* SrBeZr2N4 [Cmcm]: r²SCAN energy above the ground-state hull 0.0 meV/atom, cohesive energy Ec 6.20 eV/atom, mass density 5.67 g/cm^3